DFT results

Crystal  Space group  Method  Result
Fr1 Hg1 Pu1 Se3  Cmcm, No. 63  HSE  computed least direct gap 1.73 eV
Sr2SnS4  Pnma  HSE  computed least direct gap 3.55 eV; computed band gap with spin-orbit coupling 3.53 eV; computed least direct gap with spin-orbit coupling 3.53 eV
Li1 P1 Rb2 Se4  Fddd, No. 70  HSE  computed least direct gap 2.73 eV; computed band gap with spin-orbit coupling 2.67 eV
AcGaO3  Pm-3m  HSE  computed least direct gap 5.01 eV; computed band gap with spin-orbit coupling 4.85 eV